Simulation summary

## tetragonal CeAuAl₃ [I4mm]
r²SCAN results
mean Bader basin volume (Ce): 22.1 Å³
mean Bader basin volume (Au): 35.4 Å³
mean Bader basin volume (Al): 14.8 Å³

## IrCo3Ni4 [C2/m], neutral Co-on-Ir antisite, 32-atom cell, from the pure elements
GGA-PBEsol results
defect formation energy: -0.25 eV